## V (110) deposited on AlF3 (11−20)
r2SCAN+rVV10 results
remark: this method failed a lab check: a work of adhesion's change between two substrates
work of interfacial separation per unit area: 0.980 J/m²
adhesion energy Wad (capped at twice the metal's surface energy): 0.975 J/m²
contact angle: 132 °

## MnIr (101) on a LaRh2 (111) substrate
r2SCAN+rVV10 results
interface separation energy: 3.34 J/m²
shortest nearest-neighbor distance across the interface: 2.61 Å
contact potential: 1.91 eV

## W2C (101) on a Li3P (0001) substrate
r2SCAN+rVV10 results
remark: this method failed a lab check: work of separation
interface separation energy: 2.16 J/m²

## AlSb (100) on an AlInAs2 (100) [zincblende (110)] substrate
r2SCAN+rVV10 results
interface separation energy: 1.31 J/m²
shortest nearest-neighbor distance across the interface: 2.39 Å
interfacial dipole shift: 0.79 eV